At the r²SCAN level, Rb3TiCl2F4 (P4/mmm) shows a volume of 22.3 Å³/atom.
At the r²SCAN level, orthorhombic sodium aluminum arsenide Na3Al2As3 (Cmcm, #63) shows a volume of 22.6 Å³/atom.
At the RPBE level, trigonal bismuth oxysulphide (P-3m1, #164) shows a volume of 19.4 Å³/atom.
According to r²SCAN+rVV10, orthorhombic dicalcium silicide (spin-restricted) has a volume of 27.2 Å³/atom.